Simulation summary

ZrGeTe3Se in Cmc21 by r2SCAN+rVV10 → exfoliation energy per unit area 19.9 meV/Å^2, exfoliation energy E_exf 72 meV per atom, monolayer ionization potential 5.18 eV, χ (monolayer) 4.16 eV
V-Zn-Ga compound VZnGa2 in I-4m2, tetragonal, (100) surface plane, thickness t = 3.6 Å by LDA (remark: doubtful: the cells may be in different spin or electronic states, so their differences needn't come from the stated change) → density of states within about 0.2 eV of the Fermi energy 1.237 states/eV per atom
Hf-Nb-Mn compound HfNb2Mn3 in P4/mmm, tetragonal by r²SCAN → C11 397 GPa, C12 102 GPa, C13 105 GPa, C33 391 GPa, C44 65.5 GPa, C66 67.5 GPa
Ag2HgBr2I2 in P1, triclinic by GW (G0W0@r2SCAN) → calculated band gap Eg 2.77 eV
Fe-Rh compound Fe3Rh4 in I4/mmm, tetragonal by r2SCAN+SOC → magnetic polarization J (spin only) 1.69 T
C22H20F12HgN4P2 in P-1, triclinic by r2SCAN+rVV10 → phosphorus electric field gradient (Vzz) -0.56 ×10²¹ V/m², asymmetry parameter η of the P EFG tensor 0.85
Ba3CaSn2O6 in P-3m1 by r²SCAN → K/G 1.86, longitudinal sound velocity vL 4.50 km/s, transverse speed of sound 2.52 km/s, vm 2.80 km/s, ΘD 312 K, minimal lattice thermal conductivity (k_min) 0.74 W/(m K)
InAl2Sb3 in Cc, Al 2p3/2 core level by HSE06 → EB measured from E_VBM 73.00 eV
Mn-Pt compound Mn3Pt7 in C2/m, monoclinic by r²SCAN → closest Mn–Pt contact distance 2.73 Å
TiTaGe2Sb2 in P4mm by r²SCAN → orbital-resolved DOS at EF for Ti 3d (eV⁻¹ per Ti atom) 0.76, orbital-resolved DOS at EF for Ta 5d (eV⁻¹ per Ta atom) 0.53, orbital-resolved DOS at EF for Ge 4s (eV⁻¹ per Ge atom) 0.013, orbital-resolved DOS at EF for Ge 4p (eV⁻¹ per Ge atom) 0.094, orbital-resolved DOS at EF for Sb 5s (eV⁻¹ per Sb atom) 0.011, orbital-resolved DOS at EF for Sb 5p (eV⁻¹ per Sb atom) 0.14
C40 HfSn2, (11-21) surface plane by r²SCAN → surface energy per unit area 1.11 J/m²
C6H6O5S in P21/c, monoclinic by r2SCAN+rVV10 → occupation n_3p per S atom 2.7, S 3p-band center vs. VBM (occupied states) -4.98 eV